First-principles data

## CsMn(CN)3 (Fm-3m, cubic)
r2SCAN+U and HSE06 results
static relative permittivity: 10

## Cd2SnSiP4 (I-4), +2.4% biaxial strain in the (110) plane, other dimensions held
r²SCAN results
remark: doubtful
static relative permittivity: 14